Computed values

amorphous Si50C50 (2.487 g/cm3)
functional: r²SCAN with HSE06's shift
remark: a learned potential made the glass; this method failed a lab check: refractive index
n at 633 nm: 2.856

amorphous B44C8N30H18 (1.921 g/cm3)
functional: r²SCAN with HSE06's shift
remark: a learned potential made the glass; this method failed a lab check: refractive index
n at 633 nm: 2.136

amorphous Si91H9 (2.272 g/cm3)
functional: r²SCAN with HSE06's shift
remark: a learned potential made the glass; this method failed a lab check: refractive index
n at 633 nm: 4.289

amorphous 65In2O3·20Ga2O3·15Al2O3
functional: r²SCAN with HSE06's shift
remark: a learned potential made the glass
n at 633 nm: 2.014